Computed values

When electrons in Zn2GeTe4 [I-42m] is calculated with HSE06+SOC, the Seebeck coefficient at 900 K and a carrier concentration of 1e+18 cm⁻³ is -498 μV K⁻¹, the Seebeck coefficient at 900 K and a carrier concentration of 1e+19 cm⁻³ is -392 μV K⁻¹, the Seebeck coefficient at 900 K and a carrier concentration of 1e+20 cm⁻³ is -217 μV K⁻¹ and the Seebeck coefficient at 900 K and a carrier concentration of 1e+21 cm⁻³ is -94 μV K⁻¹.